First-principles data

r²SCAN predicts that a Pt7Zn12(0 1 0) slab in Pbam, no. 55 (terminated by PtZn over Zn) has an outer atoms move out from slab middle (Zn) of 0.03 Å and an outer atoms move out from slab middle (Pt) of -0.18 Å.

r²SCAN gives a TiNb3N4(2 1 1) slab in Pm-3m, no. 221 (terminated by a half layer of Nb2N2 over TiNbN2) an outer atoms move out from slab middle (Nb) of -0.35 Å and an outer atoms move out from slab middle (N) of -0.27 Å.

r²SCAN predicts that the (100) surface of Sr2Pd2Ge in Fdd2 (ending in half a plane of Ge over SrPd, SrPd, Ge and SrPd) has an outer atoms move out from slab middle (Ge) of -0.43 Å.

r2SCAN+rVV10 predicts that a SrBi2O4(2 0 1) slab in C2/m, no. 12 (terminated by Bi over O) has an outer atoms move out from slab middle (Bi) of 0.02 Å.

r²SCAN predicts that the (100) surface of BaPd2As2 in P4/mmm (ending in half a plane of PdAs2 over BaPd) has an outer atoms move out from slab middle (Pd) of 0.09 Å and an outer atoms move out from slab middle (As) of -0.12 Å.

r²SCAN predicts that a Nb5Sb4(3 1 0) slab in I4/m, no. 87 (terminated by Sb (out of NbSb) over Nb, Sb, Nb (out of NbSb) and Nb) has an outer atoms move out from slab middle (Sb) of 0.30 Å.

r2SCAN+U gives an Y2AlCrO6(1 0 -1) slab in P21/c, no. 14 (terminated by 2 O over O) an outer atoms move out from slab middle (O) of -0.18 Å.

r²SCAN predicts that a Hf2Si(1 0 0) slab in I4/mcm, no. 140 (terminated by Hf over Si) has an outer atoms move out from slab middle (Hf) of -0.15 Å.

r²SCAN gives the (001) surface of GeV4Se8 in I-4m2 (ending in 4 Se over 2 V) an outer atoms move out from slab middle (Se) of 0.05 Å.

r²SCAN predicts that a CoSn-type FeSn(10-11) slab (terminated by a half layer of Fe over Sn) has an outer atoms move out from slab middle (Fe) of -0.20 Å.

r²SCAN gives a Ca2RhCuGa(0 1 0) slab in Imm2, no. 44 (terminated by Ca over RhCuGa) an outer atoms move out from slab middle (Ca) of -0.13 Å.

r²SCAN gives a LaNiBN(1 1 0) slab in P4/nmm, no. 129 (terminated by a half layer of Ni over LaBN) an outer atoms move out from slab middle (Ni) of -0.31 Å.

r2SCAN+rVV10 predicts that a vacancy-ordered double perovskite Rb2ZrCl6(1 1 0) slab (terminated by a half layer of Cl over Rb2ZrCl2) has an outer atoms move out from slab middle (Cl) of -0.04 Å.

r²SCAN predicts that a EuAl2Ge2(10-10) slab in P-3m1, no. 164 (terminated by a half layer of Eu over AlGe) has an outer atoms move out from slab middle (Eu) of -0.12 Å.

r2SCAN+rVV10 gives a C18H12CuKN2O2(0 1 0) slab in P-1, no. 2 (terminated by H over H (out of CH), a half layer of H, C, a half layer of C, C (out of C2H), a half layer of C, a half layer of C, H, CH (out of C2H), a half layer of C, H, N, a half layer of H, C (out of CH), H, 2 C, C and H) an outer atoms move out from slab middle (H) of 0.00 Å.

r²SCAN predicts that a HoNiSi2(1 3 1) slab in Cmcm, no. 63 (terminated by Ni over Si) has an outer atoms move out from slab middle (Ni) of -0.30 Å.